Within r²SCAN+U, Y2MgMnO6 (yttrium magnesium manganese oxide) in P21/c (at T = 300 K) is found to have a heat-carrier mean free path (median) of 64 nm, a median group velocity of heat-carrying phonons of 3.9 km s⁻¹ and a κ-weighted median phonon relaxation time of 12 ps.
Within r²SCAN+rVV10, Au2O(SeO3)2 in Pba2 (at T = 300 K) is found to have a heat-carrier mean free path (median) of 27 nm, a median group velocity of heat-carrying phonons of 1.7 km s⁻¹ and a κ-weighted median phonon relaxation time of 14 ps.
CaIn2As2 (calcium indium arsenide) in R-3m (at T = 600 K) was studied in r²SCAN+rVV10, where its heat-carrier mean free path (median) equals 20 nm, its median group velocity of heat-carrying phonons equals 2.0 km s⁻¹ and its κ-weighted median phonon relaxation time equals 9.9 ps.
Within r²SCAN, Sr3MgIrO6 (strontium magnesium iridium oxide) in R-3c (at T = 300 K) is found to have a heat-carrier mean free path (median) of 17 nm, a median group velocity of heat-carrying phonons of 2.9 km s⁻¹ and a κ-weighted median phonon relaxation time of 5.3 ps.
Within r²SCAN+U, MgNiCo3O8 in R-3m (at 600 K) is found to have a heat-carrier mean free path (median) of 22 nm, a median group velocity of heat-carrying phonons of 4.1 km s⁻¹ and a κ-weighted median phonon relaxation time of 5.0 ps.
SrMg2F6 (strontium magnesium fluoride) in P-31m (at T = 300 K) was studied in r²SCAN, where its heat-carrier mean free path (median) equals 20 nm, its median group velocity of heat-carrying phonons equals 3.1 km s⁻¹ and its κ-weighted median phonon relaxation time equals 5.9 ps.
Within r²SCAN, fluoborite (Mg3(BO3)F3) (at T = 300 K) is found to have a heat-carrier mean free path (median) of 24 nm, a median group velocity of heat-carrying phonons of 3.9 km s⁻¹ and a κ-weighted median phonon relaxation time of 6.0 ps.
Ca2MnSbO6 in P21/m (at T = 600 K) was studied in r²SCAN+U, where its heat-carrier mean free path (median) equals 12 nm, its median group velocity of heat-carrying phonons equals 3.7 km s⁻¹ and its κ-weighted median phonon relaxation time equals 2.6 ps.
Within r²SCAN, Ba2GaNbO6 (barium gallium niobium oxide) in Fm-3m (at T = 300 K) is found to have a heat-carrier mean free path (median) of 26 nm, a median group velocity of heat-carrying phonons of 3.3 km s⁻¹ and a κ-weighted median phonon relaxation time of 7.7 ps.
tetragonal tantalum oxyphosphate (at T = 600 K) was studied in r²SCAN, where its heat-carrier mean free path (median) equals 12 nm, its median group velocity of heat-carrying phonons equals 3.1 km s⁻¹ and its κ-weighted median phonon relaxation time equals 3.4 ps.
Within r²SCAN, zinc orthoarsenite in Pbam (at T = 300 K) is found to have a heat-carrier mean free path (median) of 38 nm, a median group velocity of heat-carrying phonons of 1.9 km s⁻¹ and a κ-weighted median phonon relaxation time of 16 ps.
Within r²SCAN, LiHgPS4 in I-4 (at 300 K) is found to have a heat-carrier mean free path (median) of 31 nm, a median group velocity of heat-carrying phonons of 1.7 km s⁻¹ and a κ-weighted median phonon relaxation time of 18 ps.
Within r²SCAN, γ′-trinickel aluminide (at T = 600 K) is found to have a heat-carrier mean free path (median) of 10 nm, a median group velocity of heat-carrying phonons of 3.3 km s⁻¹ and a κ-weighted median phonon relaxation time of 2.7 ps.
Within r²SCAN, brownmillerite dicalcium aluminate (at T = 300 K) is found to have a heat-carrier mean free path (median) of 32 nm, a median group velocity of heat-carrying phonons of 4.6 km s⁻¹ and a κ-weighted median phonon relaxation time of 5.8 ps.
NiGeSe3 in C2/m (at 300 K) was studied in r²SCAN+rVV10, where its heat-carrier mean free path (median) equals 38 nm, its median group velocity of heat-carrying phonons equals 2.4 km s⁻¹ and its κ-weighted median phonon relaxation time equals 14 ps.
Within r²SCAN+U, MnCr2TeO8 in Cmmm (at T = 300 K) is found to have a heat-carrier mean free path (median) of 92 nm, a median group velocity of heat-carrying phonons of 4.3 km s⁻¹ and a κ-weighted median phonon relaxation time of 20 ps.
Within r²SCAN, manganese carbodiimide in R-3m (at T = 600 K) is found to have a heat-carrier mean free path (median) of 5.6 nm, a median group velocity of heat-carrying phonons of 3.6 km s⁻¹ and a κ-weighted median phonon relaxation time of 1.5 ps.
W3MoSe2S6 in P3m1 (at 600 K) was studied in r²SCAN+rVV10, where its heat-carrier mean free path (median) equals 140 nm, its median group velocity of heat-carrying phonons equals 2.9 km s⁻¹ and its κ-weighted median phonon relaxation time equals 29 ps.
Within r²SCAN, MgZnNI in Pnma (at 300 K) is found to have a heat-carrier mean free path (median) of 12 nm, a median group velocity of heat-carrying phonons of 2.0 km s⁻¹ and a κ-weighted median phonon relaxation time of 8.2 ps.
Within r²SCAN, CuSc5S8 in F-43m (at 300 K) is found to have a heat-carrier mean free path (median) of 63 nm, a median group velocity of heat-carrying phonons of 2.8 km s⁻¹ and a κ-weighted median phonon relaxation time of 19 ps.
CdZnO2 (cadmium zinc oxide) in P3m1 (at T = 300 K) was studied in r²SCAN, where its heat-carrier mean free path (median) equals 29 nm, its median group velocity of heat-carrying phonons equals 2.0 km s⁻¹ and its κ-weighted median phonon relaxation time equals 15 ps.
BaFe2(P2O7)2 in C2/c (at T = 600 K) was studied in r²SCAN+U, where its heat-carrier mean free path (median) equals 1.5 nm, its median group velocity of heat-carrying phonons equals 2.0 km s⁻¹ and its κ-weighted median phonon relaxation time equals 0.86 ps.
AgFeCr4Se8 (silver iron chromium selenide) in F-43m (at T = 600 K) was studied in r²SCAN, where its heat-carrier mean free path (median) equals 61 nm, its median group velocity of heat-carrying phonons equals 2.1 km s⁻¹ and its κ-weighted median phonon relaxation time equals 20 ps.
Ba4FeTaO8 (barium iron tantalum oxide) in Cmmm (at T = 600 K) was studied in r²SCAN+U, where its heat-carrier mean free path (median) equals 18 nm, its median group velocity of heat-carrying phonons equals 2.5 km s⁻¹ and its κ-weighted median phonon relaxation time equals 6.3 ps.
Within r²SCAN+U, MnAlCrO4 (manganese aluminum chromium oxide) in Imma (at T = 600 K) is found to have a heat-carrier mean free path (median) of 37 nm, a median group velocity of heat-carrying phonons of 4.2 km s⁻¹ and a κ-weighted median phonon relaxation time of 7.7 ps.
Within r²SCAN, Lu(SeO3)Cl in Pnma (at T = 300 K) is found to have a heat-carrier mean free path (median) of 22 nm, a median group velocity of heat-carrying phonons of 2.1 km s⁻¹ and a κ-weighted median phonon relaxation time of 7.5 ps.
Sr3Ge2B6O16 in P-1 (at T = 300 K) was studied in r²SCAN, where its heat-carrier mean free path (median) equals 26 nm, its median group velocity of heat-carrying phonons equals 3.2 km s⁻¹ and its κ-weighted median phonon relaxation time equals 7.5 ps.
Within r²SCAN+rVV10, AgAlSiSe4 in I-4 (at T = 600 K) is found to have a heat-carrier mean free path (median) of 23 nm, a median group velocity of heat-carrying phonons of 1.8 km s⁻¹ and a κ-weighted median phonon relaxation time of 11 ps.
Within r²SCAN, PbBiO(PO4) in P-1 (at T = 300 K) is found to have a heat-carrier mean free path (median) of 13 nm, a median group velocity of heat-carrying phonons of 1.9 km s⁻¹ and a κ-weighted median phonon relaxation time of 6.7 ps.
TeSe3O in P1 (at T = 300 K) was studied in r²SCAN+rVV10, where its heat-carrier mean free path (median) equals 14 nm, its median group velocity of heat-carrying phonons equals 1.5 km s⁻¹ and its κ-weighted median phonon relaxation time equals 8.3 ps.
Within r²SCAN+rVV10, Cr2Te2BrCl in Pmm2 (at T = 600 K) is found to have a heat-carrier mean free path (median) of 19 nm, a median group velocity of heat-carrying phonons of 1.9 km s⁻¹ and a κ-weighted median phonon relaxation time of 8.6 ps.
Within r²SCAN, Sr3IrO6 (strontium iridium oxide) in R-3 (at T = 600 K) is found to have a heat-carrier mean free path (median) of 31 nm, a median group velocity of heat-carrying phonons of 2.5 km s⁻¹ and a κ-weighted median phonon relaxation time of 12 ps.